DFT results

When SrAgSi [P-6m2] is calculated with r²SCAN, the EFG tensor eigenvalue V$_{zz}$ for Si is 0.08 ×10²¹ V/m² and the asymmetry parameter of the electric field gradient at Si is 0.00.